First-principles data

Ag3CoAl4 (P4/mmm); hybrid DFT (HSE06); volume of the conventional unit cell: 122.2 Å³; number of formula units Z: 1; volume per atom: 15.28 Å³
AgCu2F8Sr (I-4, #82); DFT (r2SCAN); volume of the conventional unit cell: 310.1 Å³; number of formula units Z: 2